Simulation summary

Within r2SCAN meta-GGA, N₂Y₃ in R3̄m (remark: the magnetic order is undecided) is found to have a magnetic moment per formula unit of 0.16 μB. Within r2SCAN meta-GGA, Pd₃Rh₂Ti₄ in C2/m is found to have a total spin moment of 1.49 μB per formula unit. Within r2SCAN+rVV10, Ta2CrMn2Fe in C2/m (remark: doubtful; another spin order may be lower) is found to have a magnetic moment per formula unit of 4.75 μB. Ag₈Se in I4/mmm was studied in HSE06 hybrid DFT, where its net moment per formula unit equals 0.00 μB. Within DFT (PBEsol), Al₂MnTa in P4/mmm (remark: another spin order may be lower) is found to have a total magnetic moment per formula unit of 1.99 μB. Within rev-vdW-DF2, Ba₂Zn in I4/mmm is found to have a total magnetization of 0.00 μB per formula unit. LiPuS₄U in Imma was studied in r2SCAN+rVV10, where its magnetic moment per formula unit equals 2.00 μB. CCrN₂Ti₂ in Fmm2 was studied in HSE06 hybrid DFT, where its total magnetic moment equals 0.00 μB per formula unit. black orthorhombic CsI₃Pb was studied in r2SCAN+rVV10, where its magnetic moment per formula unit equals 0.00 μB. Na2TlW2Mo2O12 in Pmma was studied in r2SCAN meta-GGA, where its net moment per formula unit equals 0.00 μB. LiMoO3F in P21/m was studied in HSE06 hybrid DFT, where its total magnetic moment per formula unit equals 0.00 μB. Within r2SCAN meta-GGA, Cu₅InNi₁₂Te₂Zn₅ in P4/mmm is found to have a net magnetisation per formula unit of 0.00 μB. Ti₄V₉ in R3̄m was studied in r2SCAN meta-GGA, where its magnetic moment equals 2.81 μB per formula unit. Within r2SCANh, Ba₃NiO₉Ta₂ in P3̄m1 (remark: in its own antiferromagnetic order) is found to have a magnetic moment per formula unit of 0.00 μB. Within r2SCAN+rVV10, AgCs₃I₃Rb in R3̄m is found to have a total spin moment of 0.00 μB/formula unit. SrMg2Cd9 in I41/amd was studied in r2SCAN meta-GGA, where its total spin moment per formula unit equals 0.00 μB.